HgSc2Se4 in Fd-3m; a learned potential, Reuss's bound at 300 K, on a structure that the potential relaxed and DFT didn't; Reuss bulk modulus at 300 K by a learned potential 68.5 GPa
Ru1 Si3 Y1 in I4mm; PET-OMat, Reuss's bound at 300 K (on a structure that the potential relaxed and DFT didn't); Reuss bulk modulus at 300 K by a learned potential 115 GPa